{"compound": "CoFe6Mn", "space_group": "#123", "method": "MEAM (force field)", "volume of the unit cell [Å³]": 93.88, "number of formula units Z": 1}